First-principles data

formula; space group; case; theory; remark; result
Os2Mg4LiH13; P63/mmc, hexagonal; missing lithium atom, in equilibrium with the phases into which the crystal would decompose; r2SCAN with HSE06 band edges; further charges may be stable; "formation energy E_f of the defect with charge +1 for a Fermi level at the top of the valence band -0.07 eV; formation energy E_f of the defect with charge -1 for a Fermi level at the top of the valence band 3.85 eV"
Ru2TiSi; -; film with its surfaces parallel to the (110) planes, about 15 Å thick, with Pb for the outermost Si; PBEsol; -; electronic density of states near the Fermi level (within about 0.2 eV) 0.482 states/eV per atom
Cd/Ge(110); -; -; r2SCAN with HSE06 band edges; -; "electron barrier height 0.687 eV; hole barrier height -0.0340 eV"
MgZrRuRh; P4mm; -; r2SCAN; -; "principal EFG component Vzz at the Mg site -0.06 ×10²¹ V/m²; EFG asymmetry parameter η at the Mg site 0.00; unsigned quadrupole coupling constant (QCC) of Mg 0.272 MHz; highest Mg NQR frequency 0.082 MHz; principal EFG component Vzz at the Zr site 0.82 ×10²¹ V/m²; EFG asymmetry parameter η at the Zr site 0.00"
melt-quenched amorphous Ge0.19Se0.72S0.09; -; -; r2SCAN+rVV10; a learned potential made the glass; volumetric mass density 4.00 g/cm³
Au4PdSr; P-6m2, hexagonal; -; r2SCAN; -; formation enthalpy -0.53 eV per atom
MoVB2; Amm2, orthorhombic; -; r2SCAN; -; "lightness in the CIE L*a*b* color space 78; color coordinate a* -1; CIELAB yellow-blue coordinate b* 8; CIE 1976 a,b chroma 8"
SnPdPr; Pnma, orthorhombic; -; r2SCAN; -; "crystal density 8.48 g/cm³; energy relative to competing phases -43 meV per atom; density of states at the Fermi level 0.65 per eV per atom"
Na5Y4Si4O16F; I-4; -; r2SCAN; -; constant-volume specific heat capacity at 298 K 0.643 J g⁻¹ K⁻¹
AlHBr4; C2/c, monoclinic; -; r2SCAN+rVV10; -; "m*e (∥ layers) 1.2 m_e; me* (DOS) 2.9 m_e; effective conduction band density of states (300 K) 1.2e+20 cm^-3; energy offset of the second conduction band from the first 0.12 eV; mh* 2.1 m_e; in-plane hole mass 1.4 m_e"
paraelectric SbSI; Pnma; -; r2SCAN+rVV10; -; bulk modulus B0 21 GPa
C2H6KN4O4P; Fdd2, orthorhombic; p-type carriers; HSE06 + spin-orbit coupling; The holes are so heavy that they may hop rather than move in bands, which the calculation assumes; "Seebeck coefficient (1e+18 cm⁻³ doping, 600 K) 809 μV/K; Seebeck coefficient (1e+19 cm⁻³ doping, 600 K) 611 μV/K; Seebeck coefficient (1e+20 cm⁻³ doping, 600 K) 412 μV/K; Seebeck coefficient (1e+21 cm⁻³ doping, 600 K) 209 μV/K"